DFT results

GGA-PBEsol predicts that FePd₂Ni₅ (No. 12) has a unit-cell volume (Z = 2) of 188.7 Å³. PET-MAD-S 1.6+D3(BJ) (machine-learned potential) gives bismuth telluride (No. 166) a volume of the conventional unit cell (hexagonal axes, 15 atoms) of 525.1 Å³.